- Cu3GeS4 (space group I-42m): DFT (r2SCAN) mean interband ε2 from 800 to 2500 nm 3.5